| Crystal | Symmetry | Theory | Calculated minimum direct energy gap [eV] | Calculated energy gap including spin-orbit interaction [eV] |
|---|---|---|---|---|
| C$_{10}$H$_{9}$NO$_{6}$Zn | No. 2 | HSE06 | 4.67 | 4.61 |